| Formula | Space group | Case | Functional | Binding energy of one added He atom [eV] | Volume that one added He atom takes up [Å³] | Change of the cell's net moment with one He atom added [μB] |
|---|---|---|---|---|---|---|
| TiO₂ (titanium oxide) | No. 11 | He interstitial | DFT-r2SCAN | -0.62 | 9.0 | 0.00 |
| HfZr₂N (hafnium zirconium nitride) | No. 36 | He interstitial | DFT-r2SCAN | -2.40 | 5.5 | 0.00 |